DFT results

| Crystal | Space group | Case | Theory | Calculated band-gap energy [eV] |
|---|---|---|---|---|
| (001)-oriented orthorhombic ordered In0.8Ga0.2Te surface | Immm | 10.8 Å slab | DFT-PBEsol | 0.00 |
| Ca2Sc3Se6 | C2/m | on the lattice of Ca2Sc3S6 | DFT-PBEsol | 0.00 |